r2SCAN with HSE06 band edges run on tetragonal ZnCa2N2 (I4/mmm), Tm on the Ca site (Tm_Ca) (remark: further charges may be stable) finished: unpaired electrons outside 4f shells (charge +1) = 0.00, unpaired electrons outside 4f shells (charge 0) = 1
r2SCAN with HSE06 band edges run on tetragonal ErPO4 (erbium(III) phosphate) (I41/amd), Zr on the Er site (Zr_Er) finished: unpaired electrons outside 4f shells (charge +1) = 0.00, unpaired electrons outside 4f shells (charge 0) = 1
r2SCAN with HSE06 band edges run on trigonal SrAs2O6 (P-31m), Nd on the Sr site (Nd_Sr) finished: unpaired electrons outside 4f shells (charge +1) = 0.00, unpaired electrons outside 4f shells (charge 0) = 1, unpaired electrons outside 4f shells (charge -1) = 0.00
r2SCAN with HSE06 band edges run on monoclinic Pr2(HPO3)3·H2O (P21/c), Ca on the Pr site (Ca_Pr), 4e (0.09, 0.21, 0.46) (remark: further charges may be stable) finished: unpaired electrons outside 4f shells (charge 0) = 1, unpaired electrons outside 4f shells (charge -1) = 0.00